Simulation summary

According to r2SCAN+SOC, Sc2Mo3Si4 (Pnma) (remark: The undoped crystal's own electrons and holes change the coefficient by 10 μV/K or more up to 10²¹ per cm³ at 300 K, up to 10²¹ at 600 K and up to 10²¹ at 900 K, and the second set's often at heavier doping and lower temperature too. Those values, of which some even have their sign reversed, hang on the overlap, and on giving electrons and holes the same relaxation time. HSE06 gives these bands no gap) has an undoped Seebeck coefficient α at room temperature (scattering rate ∝ DOS) of -12 uV/K, an undoped Seebeck coefficient α at 600 K (scattering rate ∝ DOS) of -36 uV/K and an undoped Seebeck coefficient α at 900 K (scattering rate ∝ DOS) of -34 uV/K.

At the DFT (r2SCAN) level, Zr2Ta3Si4 (zirconium tantalum silicide) (P21/c, No. 14) shows an elastic stiffness constant C44 of 117 GPa, an elastic stiffness constant C55 of 114 GPa, an elastic stiffness constant C66 of 144 GPa, an elastic stiffness constant C15 of 3.6 GPa, an elastic stiffness constant C25 of 1.1 GPa and an elastic stiffness constant C35 of 0.5 GPa.

According to DFT (r2SCAN), Al2CdSiP4 (Pmn21, No. 31) has a net spin moment of 0.00 μB per atom.

According to MS-B86bl, PdPtMnTe6 (palladium platinum manganese telluride) (P312, No. 149) (remark: doubtful: it includes the strain energy of another functional's geometry) has a formation energy per atom of -0.36 eV/atom.

At the DFT (r2SCAN) level, La3PuS4 (lanthanum plutonium sulfide) (C2/m, No. 12) shows an average Bader volume of La of 22.5 Å³, an average Bader volume of Pu of 22.0 Å³ and an average Bader volume of S of 27.3 Å³.

At the r2SCAN shifted to the HSE06 gap level, Cs3BiP2O8 (P-3m1, No. 164) shows a static index of refraction (electronic only) of 1.74, an optical permittivity ε_opt of 3.02, a n at 589 nm of 1.76, an optical anisotropy Δn in the long-wavelength limit of 0.013, a birefringence at a wavelength of 589 nm of 0.013 and an Abbe number Vd of 46.

At the DFT (r2SCAN) level, intermetallic BaSrMgAg (Amm2, No. 38) shows a per-atom electron population of the occupied Ba(5p) states of 6.0, a band center ε_5p − EF of occupied Ba states of -14.45 eV, a per-atom electron population of the occupied Ag(4d) states of 9.9 and a band center ε_4d − EF of occupied Ag states of -4.95 eV.

According to DFT (r2SCAN), SrCaTi2O6 (strontium calcium titanium oxide) (Pmc21, No. 26) (300 K) has a 100 × F_cubic/F_harmonic at classical thermal displacements of 14, a 4ph percentage of the scattering rate of heat-carrying modes of 10 and a coherence contribution to lattice thermal conductivity in percent of 37.

At the r2SCAN+rVV10 level, Rb2SrSn2Te4 (rubidium strontium tin telluride) (C2/m, No. 12) shows a calculated band gap Eg of 0.87 eV.

At the hybrid DFT (HSE06) level, intermetallic SrCaPd2Ga2 (P-3m1, No. 164) shows a lowest optical phonon frequency at Γ (imaginary shown as negative) of 65.94 cm⁻¹.

As measured, Fe2B (I4/mcm) has a saturation magnetisation of 1.51 T (293 K). According to DFT (r2SCAN), tetragonal diiron boride (I4/mcm, No. 140) has a magnetisation μ0M of 1.97 T and a spin polarization at EF of -58 %.

At the hybrid DFT (HSE06) level, CaCu6Si2 (calcium copper silicide) (P4/mmm, No. 123) shows a calculated band gap Eg of 0.00 eV.

According to DFT (r2SCAN), Na4Y3ScO8 (sodium yttrium scandium oxide) (R-3m, No. 166) has a formation energy per atom of -3.04 eV/atom.

At the r2SCAN+rVV10 with HSE06 band edges level, the Mg self-interstitial (Mg_i) in SrMg2As2 (strontium magnesium arsenide) (P-3m1, No. 164) (remark: further charges may be stable) shows a transition level ε(+2/+1) measured from the VBM of 1.39 eV, a transition level ε(+2/+1) measured down from the CBM of 0.56 eV, a transition level ε(+1/0) measured from the VBM of 1.67 eV and a transition level ε(+1/0) measured down from the CBM of 0.28 eV.

At the DFT (r2SCAN) level, Yb2PdGe6 (ytterbium palladium germanide) (Cmce, No. 64) shows a palladium electric field gradient (Vzz) of -4.95 ×10²¹ V/m², a η of the EFG at Pd of 0.22, a Pd quadrupolar coupling constant CQ (absolute value) of 79.0 MHz and a position of the highest-frequency peak in the palladium NQR spectrum of 23.5 MHz.

According to hybrid DFT (HSE06), CoRhO3 (cobalt rhodium oxide) (R3c, No. 161) has a calculated band gap Eg of 2.51 eV.

At the hybrid DFT (HSE06) level, intermetallic Ag2CuAl (Pmmm, No. 47) shows a lowest optical phonon frequency at Γ (imaginary shown as negative) of 80.07 cm⁻¹.

At the DFT (r2SCAN) level, Al2Hf4CN (P-3m1, No. 164) shows a plasma frequency ωp of 3.94 eV, a Fermi velocity vF (rms) of 5.15 ×10⁵ m/s, a resistivity–mean free path product (ρλ) of 17.2 ×10⁻¹⁶ Ω m², a min. plasma freq. of 3.57 eV, a largest principal value of ωp of 4.11 eV and a resistivity × MFP along the best axis of 17.2 ×10⁻¹⁶ Ω m².

At the DFT-PBEsol level, CaPdSi3 (calcium palladium silicide) (I4mm, No. 107) shows an atomic volume of 17.3 Å^3/atom.

According to DFT (r2SCAN), intermetallic VFe4Co (P3m1, No. 156) has an incompressibility of 167 GPa.

At the DFT (r2SCAN) level, Cr5S8 (C2/m) shows an average Bader volume of Cr of 9.4 Å³ and an average Bader volume of S of 22.3 Å³.

At the r2SCAN with HSE06's shift level, amorphous 59.3ZnO–23.5Al2O3–17.3SnO2 (mol%) (remark: a learned potential made the glass) shows a refractive index n at λ = 633 nm of 1.883.

According to DFT (r2SCAN), Yb3Ni7B2 (P63/mmc) has a per-atom electron population of the occupied B(2p) states of 2.6 and a band center ε_2p − EF of occupied B states of -4.36 eV.

According to DFT (r2SCAN), NiIrVS4 (nickel iridium vanadium sulfide) (Imma, No. 74) has a per-atom electron population of the occupied S(3p) states of 4.6 and a band center ε_3p − EF of occupied S states of -4.19 eV.